DFT results

Calculations on Sc7V in P-6m2 with PET-OMat-S (machine-learned potential) yield a conventional cell volume (8 atoms) of 185.4 Å³.